TiWP2 [Imm2] / r2SCAN meta-GGA / nearest-neighbour bond length d(W–P): 2.44 angstrom / nearest-neighbour bond length d(Ti–P): 2.47 angstrom